DFT results

Task: estimate the HSE06 result for Ti3O5 (P2/c).
Answer: magnitude of the largest Ti magnetic moment within atomic spheres 0.65 Bohr magnetons

Task: estimate the PET-OMat-S (machine-learned potential) result for Ta5Cr (C2/m) (+2% uniaxial strain along [001]).
Answer: lowest Γ-point phonon frequency excluding acoustic modes (imaginary reported as negative) 88.53 cm⁻¹

Q: What does PET-MAD-S 1.6 (machine-learned potential) give for Nb2Ru3In (P4/mmm)?
A: The cell volume per atom is 16.3 A^3/atom.

Q: What does r2SCAN give for HfNb (P21/m)?
A: The ΔHf is 0.07 eV/atom.